DFT results

Q: What does r²SCAN+U give for monoclinic NbVO5 (niobium vanadium oxide) (P2_1/c)?
A: The electronic permittivity is 4.87.